Simulation summary

[r²SCAN] ZnScInS4 [Imma]: Fröhlich polaron constant α of conduction electrons = 1.01, electron polaron binding energy = 43 meV, polaron mass for electrons = 0.57 m0, α_h = 1.38, binding energy E_pol of a hole polaron = 58 meV, average LO phonon energy = 41 meV
[r²SCAN] keatite (SiO2) [P43212]: Fröhlich polaron constant α of conduction electrons = 1.96, electron polaron binding energy = 187 meV, polaron mass for electrons = 0.77 m0, average LO phonon energy = 93 meV